Q: What does r²SCAN give for CaGeSc (space group I4/mmm, No. 139)?
A: The magnetic moment is 0.00 μB/formula unit.

Task: estimate the r2SCAN+rVV10 result for CdMg3Te4 (space group P-4m2, No. 115).
Answer: magnetic moment 0.00 μB/formula unit

Q: What does GGA-PBEsol give for PtCu2Ni4 (space group P-1) (remark: another spin order may be lower)?
A: The magnetic moment is 2.07 μB/formula unit.

Q: What does vdW-DF3-opt2 give for HfSe4Ta (space group C2/m, No. 12)?
A: The magnetic moment is 0.00 μB/formula unit.

Task: estimate the LAK result for Fe2TiV (space group P4/mmm, No. 123) (remark: doubtful; another spin order may be lower).
Answer: magnetic moment 1.07 μB/formula unit

Q: What does DFT-LDA give for CrPb (space group P63/mmc, No. 194) (remark: not the ground state)?
A: The magnetic moment is 3.50 μB/formula unit.

Task: estimate the HSE result for CaTi2SnO6 (space group Pmc21).
Answer: magnetic moment 0.00 μB/formula unit

Q: What does r²SCAN give for Co2SiZn (space group P4/mmm, No. 123)?
A: The magnetic moment is 0.00 μB/formula unit.

Q: What does r²SCAN give for Sc3PbB (space group Pm-3m)?
A: The magnetic moment is 0.00 μB/formula unit.

Q: What does GGA-PBE give for Fe12P7Y2 (space group P-3, No. 147) (remark: another spin order may be lower)?
A: The magnetic moment is 5.44 μB/formula unit.

Task: estimate the LDA (VWN) result for CoNi (space group P-6m2).
Answer: magnetic moment 2.30 μB/formula unit

Q: What does r2SCAN+rVV10 give for Heusler Co2SnTi?
A: The magnetic moment is 2.0 μB/formula unit.

Task: estimate the PBE+U result for Sr4ReCrO8 (space group P4/mmm).
Answer: magnetic moment 0.00 μB/formula unit

Q: What does r2SCAN+rVV10 give for Cd3Hg8MnTe12 (space group P1, No. 1)?
A: The magnetic moment is 0.00 μB/formula unit.

Q: What does r²SCAN give for CdLi2Sc (space group Fm-3m, No. 225)?
A: The magnetic moment is 0.00 μB/formula unit.

Task: estimate the DFT-LDA result for MnFeGe2 (space group P21).
Answer: magnetic moment 2.96 μB/formula unit

Q: What does r2SCAN+rVV10 give for Cd3I5Br (space group Pmmn)?
A: The magnetic moment is 0.00 μB/formula unit.

Q: What does DFT-LDA give for Pt3Se2Te6V (space group P3m1, No. 156)?
A: The magnetic moment is 0.00 μB/formula unit.

Q: What does revPBE give for Br3Cr (space group R-3, No. 148) (remark: it relaxed far from the starting structure)?
A: The magnetic moment is 3.0 μB/formula unit.

Q: What does r²SCAN give for BaBeF4O2Si (space group P-1, No. 2)?
A: The magnetic moment is 0.00 μB/formula unit.

Task: estimate the r²SCAN result for CoNSr (space group I4/mmm, No. 139).
Answer: magnetic moment 0.00 μB/formula unit

Task: estimate the r2SCAN+rVV10 result for Br5CsRa2 (space group I4/mcm, No. 140).
Answer: magnetic moment 0.00 μB/formula unit

Q: What does r²SCAN give for Ca2FeSn2 (space group C2/m, No. 12)?
A: The magnetic moment is 0.00 μB/formula unit.

Task: estimate the r²SCAN result for TiMoSi4 (space group Cccm).
Answer: magnetic moment 0.00 μB/formula unit